- MgZnS₂ (Pmc2₁), Zn-site vacancy, growth conditions giving the lowest defect formation energy: r2SCAN with HSE06 band edges (remark: further charges may be stable) formation energy with Fermi level in mid gap 1.79 eV
- Ga₄SbAs₃ (P4̄3m), vanadium-for-Ga substitution, growth conditions giving the lowest defect formation energy: r2SCAN+rVV10 with HSE06 band edges formation energy with Fermi level in mid gap 1.38 eV
- zinc-blende InAs, S-for-As substitution, growth conditions giving the lowest defect formation energy: r2SCAN+rVV10 with HSE06 band edges (remark: further charges may be stable) formation energy with Fermi level in mid gap -0.13 eV
- Cd₃BeS₄ (P4̄3m), S interstitial, growth conditions giving the lowest defect formation energy: r2SCAN with HSE06 band edges formation energy with Fermi level in mid gap 1.44 eV
- CuPt-ordered In₂AsP (R3m), As interstitial, growth conditions giving the lowest defect formation energy: r2SCAN+rVV10 with HSE06 band edges (remark: further charges may be stable) formation energy with Fermi level in mid gap 2.93 eV
- MgBeSe₂ (I4̄2d), Se-site vacancy, growth conditions giving the lowest defect formation energy: r2SCAN with HSE06 band edges (remark: further charges may be stable) formation energy with Fermi level in mid gap 2.48 eV
- ScSiTe₃ (P3̄1m), F-for-Te substitution, growth conditions giving the lowest defect formation energy: r2SCAN+rVV10 with HSE06 band edges formation energy with Fermi level in mid gap 1.55 eV
- Sr₂YAlTe₅ (Cmc2₁), Sr antisite on the Y site, growth conditions giving the lowest defect formation energy: r2SCAN+rVV10 with HSE06 band edges (remark: further charges may be stable) formation energy with Fermi level in mid gap 0.51 eV
- Rb2AgAs3Se6 (P21/c), Ge on As's site, site 4e at 0.34 0.54 0.37, in the growth that favours it most: r2SCAN+rVV10 with HSE06 band edges formation energy with Fermi level in mid gap 0.58 eV
- LaBiCu₂O₂S₂ (P4mm), La-site vacancy, growth conditions giving the lowest defect formation energy: r2SCAN with HSE06 band edges (remark: further charges may be stable) formation energy with Fermi level in mid gap 2.03 eV
- 2H-WSe₂, Sb-for-Se substitution, growth conditions giving the lowest defect formation energy: r2SCAN+rVV10 with HSE06 band edges formation energy with Fermi level in mid gap 0.92 eV
- Mg4TeSe2S (P-4m2), F on S's site, in the growth that favours it most: r2SCAN+rVV10 with HSE06 band edges formation energy with Fermi level in mid gap 1.06 eV
- Bi₂TeS₂ (R3m), Te antisite on the S site, under growth conditions most conducive to the defect, on the 3a site at (0, 0, 0.83): r2SCAN+rVV10 with HSE06 band edges formation energy with Fermi level in mid gap 0.08 eV
- CaMgGe (Pnma), As-for-Ge substitution, growth conditions giving the lowest defect formation energy: r2SCAN with HSE06 band edges (remark: further charges may be stable) formation energy with Fermi level in mid gap 0.30 eV
- Ag₄SiO₄ (P4₂/n), Ag-site vacancy, atomic chemical potentials pinned by the products of host decomposition: r2SCAN with HSE06 band edges (remark: further charges may be stable) formation energy with Fermi level in mid gap 1.04 eV
- SrVO₂(SeO₃)F (Pbca), Ni-for-vanadium substitution, growth conditions giving the lowest defect formation energy: r2SCAN with HSE06 band edges (remark: further charges may be stable) formation energy with Fermi level in mid gap 3.16 eV